Computed values

AgScZr₂ (space group No. 99) was studied in r²SCAN, where its calculated VBM–CBM gap equals 0.00 eV. Li2BeSiTe4 (space group I-4) (at 4 GPa) was studied in SG4, where its calculated VBM–CBM gap equals 1.24 eV.